Calculated properties

Tl2CeNpO6 in Fm-3m was studied in r2SCAN+U, where its volume of the unit cell (40 atoms) equals 651.2 Å³.